Computed values

According to r2SCAN+rVV10, Ba2AgN [R3m] has an energy above the ground-state hull of 82 meV atom⁻¹, an energy of cohesion of 3.54 eV per atom and a density ρ of 5.83 g/cm³.